At the DFT-PBE level, BaMg₂P₂ (space group P3̄m1, trigonal) shows a unit cell volume of 126.3 Å³ and a number of atoms in the cell of 5.
At the PET-OMat (a learned potential that was trained on PBE), at its own relaxed structure and not DFT's level, Co₂FeGa (space group Fm3̄m, cubic) shows a cell volume of 187.2 Å³ and a number of formula units Z of 4.